crystal  space group  functional  average plasma frequency ω_p [eV]
Pt4Ni3Ta  I4/mmm  r2SCAN, from the Fermi surface  2.84